Computed values

Calculations on H in an interstitial position in Ba3Si4P6 (space group P21/m) (growth conditions most conducive to defect formation) with r2SCAN with HSE06 band edges yield a formation energy with the Fermi level at midgap of 0.85 eV.

With r2SCAN + spin-orbit coupling, we obtain for holes in HfPN3 (space group C2/c) a Seebeck coefficient (1e+18 cm⁻³ doping, 300 K) of 560 uV/K, a Seebeck coefficient (1e+19 cm⁻³ doping, 300 K) of 363 uV/K, a Seebeck coefficient (1e+20 cm⁻³ doping, 300 K) of 178 uV/K and a Seebeck coefficient (1e+21 cm⁻³ doping, 300 K) of 60 uV/K.

With r²SCAN, we obtain for CuZn(SO4)2 (space group P21/c) (at 300 K) an ω at 50% κph accumulation (100 nm grains) of 70 1/cm and an ω at 90% κph accumulation (100 nm grains) of 202 1/cm.

With r²SCAN, we obtain for Y6Ru5Zn (space group Immm) a V/N of 19.9 A^3/atom.

With r²SCAN, we obtain for NbFe3Ga2 (space group C2/m) a heat of formation of -0.09 eV atom⁻¹.

With r²SCAN, we obtain for MgZn2Se3 (space group Cc) a phonon thermal conductivity κph in the direction where it is highest, from the Boltzmann equation with r2SCAN at 300 K of 12.32 W/m-K.

With r2SCAN+rVV10, we obtain for SrC (space group C2/m) an ε2 at 3 eV excluding the intraband (Drude) term of 1.4 and an ε2 at 5 eV excluding the intraband (Drude) term of 2.1.

Calculations on P63/mmc WS2(0001) on P-3m1 La2O2S(0001) with r2SCAN+rVV10 with HSE06 band edges yield a hole barrier from WS2 into La2O2S of 0.52 eV and an electron barrier from La2O2S into WS2 of -2.06 eV.